Computed values

crystal & symmetry & system & method & remark & result \\
\hline
tetragonal GeS & #129 & - & r²SCAN+rVV10 & - & quadrupole coupling size (S) 0.522 MHz; highest NQR line (S) 0.261 MHz \\
monoclinic Rb3Mn2PaO8 & #5 & - & HSE & - & sizes of the largest moments within atomic spheres (Mn) 2.30 μB \\
rhombohedral HfTaCoNiSi2 & #160 & - & r²SCAN & - & formation energy -0.7 eV/atom \\
AgMg2GaS4 & I-42m & - & strained cells' stresses (r²SCAN+rVV10) & - & longitudinal modulus, as AMSET was given it 93 GPa \\
MnSc2Se4 & C2/m & at 300 K & r²SCAN & - & frequency below which heat is carried (50%) 57 cm-1; frequency below which heat is carried (90%) 169 cm-1 \\
orthorhombic Ca3La3Ge4 & #38 & - & r²SCAN & - & absorption of a small sphere in water (400 to 700 nm) 15 μm²/μm³; absorption of a small sphere in water (700 to 1350 nm) 3.8 μm²/μm³ \\
monoclinic CsCrV2O7 & #13 & 600 K & r²SCAN+U & - & lattice thermal conductivity within one 100 nm grain (a) 0.73 W/(m K); lattice thermal conductivity within one 100 nm grain (b) 2.0 W/(m K); lattice thermal conductivity within one 100 nm grain (c) 2.7 W/(m K) \\
YScAu4 & P4/mmm & - & PBEsol with spin–orbit coupling & - & plasma energy (a) 4.5 eV; plasma energy (c) 3.7 eV \\
cubic Zn3CuO & #221 & fixed Ni3CuO cell & GGA-PBEsol & - & bulk modulus 320 GPa \\
Ag2TeI4 & I4/m & +1.6% biaxial strain in the (100) plane & r²SCAN+D3(BJ)-ATM & - & volume 37 Å³/atom \\
BaAg5 (11-21) on an YScO3 (110) substrate & - & - & r²SCAN+rVV10 & this method failed a lab check: work of separation & work of separation 1.09 J/m² \\
triclinic AgBiFe2O6(O2) & #1 & (111) slab, O termination above FeO, from the bulk band edges & r²SCAN & - & surface ionization energy 6.2 eV \\